Computed values

Ag5 Sr2 Zn5 (Pmmm) | r2SCAN | interband ε2 (3 eV): 4.6 | interband ε2 (5 eV): 4.9
Br8 In3 Pb1 Tl3 (R-3m) | HSE06 | calculated band gap: 2.2 eV
Ir2 Mg1 Sc8 (C2/m) | r2SCAN | shear modulus: 30.8 GPa | Young's modulus: 79.8 GPa | Poisson ratio: 0.29 | density: 5.24 g/cm³ | hydrostatic bulk modulus: 63.5 GPa | universal anisotropy index: 0.51
Al1 Be2 Cu1 Te4 (I-42m) | LDA | calculated band gap: 1.4 eV
Ba2 Sc1 Se6 Ta1 (R-3m) | r²SCAN+rVV10 | nearest neighbours (Ta–Se): 2.52 Å | nearest neighbours (Sc–Se): 2.59 Å | nearest neighbours (Ba–Se): 3.58 Å
Ir1 O6 Sr3 (R-3), strontium vacancy hopping, ion charge: 2, path: the easiest | r²SCAN on a learned potential's paths | migration barrier: 1.16 eV
AlB2-type NbB2, at 600 K | r2SCAN (remark: metallic, and in good metals electrons carry most of the heat; by r2SCAN, their part is 74 W/(m K) at 300 K; the lattice part leaves out scattering by electrons, so may be too high) | lattice thermal conductivity: 29 W/(m K) | isotopically pure lattice thermal conductivity: 31 W/(m K) | lattice thermal conductivity in 100 nm grains: 19 W/(m K) | lattice thermal diffusivity: 7.3 mm²/s | isochoric heat capacity: 3.96 MJ/(m³ K) | heat capacity weighted anharmonic linewidth percent of frequency: 1.1
Te4 V1 (C2/c) | rVV10 | magnetic moment: 0.1 μB/atom
Ba1 Mg1 Si1 (Pnma) | HSE06 | calculated band gap: 0.4 eV
Mg2Pd3Sn (P-3m1), (10-10) surface, 3.9 Å film | r2SCAN (remark: doubtful) | density of states within about 0.2 eV of the Fermi level: 0.324 states/eV per atom
As4 Cd1 Ge1 In2 (I-42m) | HSE06+SOC | undoped Seebeck coefficient (300 K): -587 μV/K | undoped Seebeck coefficient (600 K): -298 μV/K | undoped Seebeck coefficient (900 K): -195 μV/K
Ruddlesden–Popper Sr3Ti2O7, point defect Ti_Sr, site 4e at 0 0 0.18 | DD-RSH-CAM (remark: further charges may be stable) | zero phonon line (hole capture at charge +1): 3.66 eV | relaxation energy (hole capture at charge +1): 1.64 eV | mean phonon energy (hole capture at charge +1): 59 meV | lower bound on the Huang Rhys factor (hole capture at charge +1): 27.9 | classical barrier to nonradiative capture (hole capture at charge +1): 0.63 eV | emission peak if radiative (hole capture at charge +1): 2.03 eV
Mn4 Si4 Zr3 (Immm) | r2SCAN | formation energy: -0.7 eV/atom
Ga–Ge–Te–Se glass (19 at.% Ga, 25 at.% Ge, 10 at.% Te and 46 at.% Se) | r2SCAN (remark: a learned potential made the glass) | static dielectric constant: 15.890
Ga1 Ni1 Ru1 V1 (I-4m2) | r2SCAN | magnetic moment: 0.0 μB/atom
InGeAsS (P63mc) | r²SCAN+rVV10 | density: 4.86 g/cm³ | cohesive energy: 3.56 eV/atom